First-principles data

## Cs₃HgZn₂F₉ [P-3m1]
r2SCAN shifted to the HSE06 gap results
refractive index extrapolated to infinite wavelength: 1.63
high-frequency relative permittivity: 2.65
589 nm refractive index: 1.65
long-wavelength Δn: 0.001
birefringence Δn at 589 nm: 0.001
V-number: 53

## RbGeH2 [C2]
r2SCAN+rVV10 shifted to the HSE06 gap results
refractive index extrapolated to infinite wavelength: 1.93
high-frequency relative permittivity: 3.74
589 nm refractive index: 2.08
long-wavelength Δn: 0.285
birefringence Δn at 589 nm: 0.442
V-number: 6.9

## Bi(HSeO3)(SeO3) [Cmc21]
r2SCAN shifted to the HSE06 gap + spin-orbit coupling results
refractive index extrapolated to infinite wavelength: 1.88
high-frequency relative permittivity: 3.54
589 nm refractive index: 1.93
long-wavelength Δn: 0.144
birefringence Δn at 589 nm: 0.161
V-number: 26

## KSrRhCl₆ [P-31c]
r2SCAN+rVV10 shifted to the HSE06 gap results
refractive index extrapolated to infinite wavelength: 1.78
high-frequency relative permittivity: 3.16
589 nm refractive index: 1.82
long-wavelength Δn: 0.010
birefringence Δn at 589 nm: 0.008
V-number: 24

## LaMnTeO₆ [C2/c]
r2SCAN+U shifted to the HSE06 gap results
refractive index extrapolated to infinite wavelength: 1.93
high-frequency relative permittivity: 3.74
589 nm refractive index: 1.98
long-wavelength Δn: 0.135
birefringence Δn at 589 nm: 0.155
V-number: 25

## C14H12Cl2N2 [P21/c]
r2SCAN+rVV10 shifted to the HSE06 gap results
refractive index extrapolated to infinite wavelength: 1.94
high-frequency relative permittivity: 3.76
589 nm refractive index: 2.09
long-wavelength Δn: 0.442
birefringence Δn at 589 nm: 0.625
V-number: 5.7

## Ac(OH)₂I [P2₁/m]
r2SCAN+rVV10 shifted to the HSE06 gap results
refractive index extrapolated to infinite wavelength: 1.98
high-frequency relative permittivity: 3.90
589 nm refractive index: 2.02
long-wavelength Δn: 0.045
birefringence Δn at 589 nm: 0.045
V-number: 32

## C₂₀H₁₇O₂P [Cc]
r2SCAN+rVV10 shifted to the HSE06 gap results
refractive index extrapolated to infinite wavelength: 1.77
high-frequency relative permittivity: 3.12
589 nm refractive index: 1.81
long-wavelength Δn: 0.145
birefringence Δn at 589 nm: 0.163
V-number: 24